DFT results

compound	symmetry	system	method	remark	result
CuIn3Sb2Te2	P-4m2	-	PBEsol	-	lowest optical phonon at the zone centre (negative if imaginary) 33.07 cm⁻¹
ordered Sn0.5Si1.5GeC	Pmm2, no. 25	-	r²SCAN	-	lowest optical phonon at the zone centre (negative if imaginary) 56.25 cm⁻¹
Sc24Al40O95S	P1, no. 1	-	r²SCAN	-	volume 10 Å³ per atom
cubic NiMnSb(100)/orthorhombic ZrSi2(010)	-	-	r²SCAN+rVV10	-	work of separation 3.89 J/m²; shortest distance across 2.19 Å; contact potential -1.58 eV
RhIBr2	C2/m, no. 12	-	r²SCAN+rVV10	-	energy above hull 0.0 meV/atom; cohesive energy 3.05 eV/atom; density 5.77 g/cm³; formation energy with spin-orbit coupling -0.488 eV/atom
Fm-3m LiF(100) on I4/mmm Bi2O2Te(112)	-	-	r²SCAN+rVV10	-	work of separation 0.271 J/m²; shortest distance across 2.66 Å; interface dipole -0.520 eV
cubic Co2FeAl(100)/cubic LiBr(100)	-	-	r²SCAN+rVV10	-	shortest distance across 2.85 Å; interface dipole 0.998 eV
Sr3Pd2Ge4	C2/m, no. 12	-	r²SCAN	-	bulk modulus 62 GPa
chalcopyrite silver indium disulfide	-	Sr(Ag), in the growth that favours it most	r²SCAN with HSE06 band edges	-	formation energy with Fermi level in mid gap 0.76 eV
ErYO2Br2	P4mm	-	r²SCAN+rVV10 shifted to the HSE06 gap	4f levels left out	onset of direct absorption at 1 per μm 6.05 eV; calculated onset above band gap 0.47 eV; onset of direct absorption at 10 per μm 6.49 eV; direct absorption at 589 nm 0.00 per μm; efficiency of an ideal solar cell 0.5 μm thick by direct absorption 0.0 %
Co2FeSi	Fm-3m	-	r²SCAN	-	mean linear thermal expansion at 300 K in the full quasi-harmonic approximation by r2SCAN 8.4 10⁻⁶/K; share of the positive part of the expansion at 300 K that modes with a negative Grüneisen parameter cancel, by r2SCAN 0.00 %
LaFe2GeC	Cmcm	-	r²SCAN	-	net magnetic moment 0.0 μB per atom